Computed values

Ge3Si2C3 in Pm
functional: MACE-MPA-0 (machine-learned potential)
unit cell volume (8 atoms): 111.3 Å³
volume per atom: 13.92 Å³

AgCuGa2Te2Se2 in C2
functional: MS-PBEl
unit-cell volume (16 atoms): 421.4 Å³

trigonal SrMoTeO$_{6}$ in P312
functional: PBEsol
unit cell volume (Z = 1): 132.1 Å³

monoclinic Y$_{4}$SbP$_{2}$Se in P2/m
functional: MACE-MPA-0 (machine-learned potential)
volume of the unit cell: 198.7 Å³
number of formula units Z: 1

tetragonal BaSrLaCa$_{3}$ in I4/mmm
functional: HSE12s
volume of the unit cell (24 atoms): 1171 Å³

tetragonal Sc$_{2}$Rh$_{5}$AlB$_{2}$ in P4/mbm
functional: r2SCAN
unit cell volume (Z = 2): 261.6 Å³

hexagonal BaScIr$_{6}$Si$_{4}$ in P6/mmm
functional: PET-OMat-S (machine-learned potential)
unit cell volume (12 atoms): 203.1 Å³

orthorhombic Co$_{5}$Fe$_{3}$ in Cmmm
functional: PBEsol
remark: doubtful
volume of the unit cell: 173.2 Å³
number of atoms in the cell: 16

orthorhombic Cs$_{5}$AsS$_{4}$ in Cmc2$_{1}$
functional: HSE06+D3
conventional cell volume: 1456 Å³
number of atoms in the cell: 40

monoclinic PtNi$_{3}$SiGe$_{3}$ in Pm
functional: PBEsol
unit cell volume (Z = 1): 108.8 Å³

monoclinic Lu$_{17}$HfZr$_{7}$Al$_{15}$C$_{32}$ in Cm
functional: r2SCAN
conventional cell volume (144 atoms): 1902 Å³

C6H2B2Cl2O4 in P-1
functional: HSE06+D3
unit cell volume (16 atoms): 216.9 Å³
volume per atom: 13.55 Å³

MgCdZn2O4 in R3m
functional: r2SCAN
volume of the conventional unit cell (hexagonal axes, 24 atoms): 307.6 Å³

rhombohedral Ta$_{2}$W$_{2}$O$_{11}$ in R$\bar{3}$m
functional: r2SCAN+D4
unit cell volume (hexagonal axes): 698.9 Å³
number of atoms in the cell: 45

orthorhombic AuAl$_{4}$ in Ccce
functional: PET-OMat-S (machine-learned potential)
conventional cell volume: 367.0 Å³
number of atoms in the cell: 20
volume per atom: 18.35 Å³

orthorhombic Sc$_{4}$TiSe$_{3}$ in Cmmm
functional: r2SCAN
remark: not the ground state
unit-cell volume: 340.3 Å³
number of formula units Z: 2